Calculations on cadmium diarsenide (CdAs₂) [No. 98] (under 3 GPa) with PBEsol (remark: doubtful) yield an orientation-averaged linear thermal expansion coefficient αL(300 K) of 3.600 ×10⁻⁶ K⁻¹.